DFT (r2SCAN) predicts that ZnSnF4 (P-1) has a heat of formation of -2.5 eV atom⁻¹.

DFT (r2SCAN) predicts that 237Np Mössbauer spectroscopy of NpKCs$_{2}$O$_{5}$ (Immm, no. 71) has a neptunium isomer shift referenced to NpAl$_{2}$ of -81 mm/s, an eQV_zz(Np) of -90.71 mm/s, an EFG tensor eigenvalue V$_{zz}$ for Np of -46.4 ×10²¹ V/m² and an EFG asymmetry parameter η at the Np site of 0.11.

DFT (r2SCAN) predicts that Zn$_{3}$Zr$_{3}$O (Fd$\bar{3}$m, no. 227) has a G-modulus of 79.3 GPa, an E of 199 GPa, a Poisson's ratio of 0.25, a D$_{calc}$ of 7.32 g cm⁻³, a bulk modulus (K) of 134 GPa and a universal anisotropy factor A$_{U}$ of 0.00.

DD-RSH-CAM predicts that interstitial H in CaV2O6 (C2/m) has a (+1/0) donor level above the valence band of 2.76 eV and a (+1/0) donor level below the conduction band of 3.65 eV.